Within DFT-r2SCAN, Pd6VSc in #123 is found to have a hull distance of 0.0 meV/atom, a cohesive energy of 4.74 eV/atom, a density of states at the Fermi energy of 0.50 per eV per atom, a γ_band of 9.44 mJ/(mol K²) and a theoretical density of 10.1 g cm⁻³.
Within DFT-r2SCAN, Pt4Ge3Si in Pm is found to have a hull distance of 22 meV/atom, a cohesive energy of 5.40 eV/atom, a density of states at the Fermi energy of 0.23 per eV per atom, a γ_band of 4.32 mJ/(mol K²), a theoretical density of 13.24 g cm⁻³ and a SOC-corrected formation energy of -0.491 eV/atom.
PdRhP in #129 was studied in DFT-r2SCAN, where its hull distance equals 13 meV/atom, its cohesive energy equals 4.99 eV/atom, its density of states at the Fermi energy equals 0.17 per eV per atom, its γ_band equals 1.20 mJ/(mol K²) and its theoretical density equals 9.25 g cm⁻³.
GaCuNi2Sc4 in #166 was studied in DFT-r2SCAN, where its hull distance equals 23 meV/atom, its cohesive energy equals 4.48 eV/atom, its density of states at the Fermi energy equals 0.58 per eV per atom, its γ_band equals 10.96 mJ/(mol K²) and its theoretical density equals 5.35 g cm⁻³.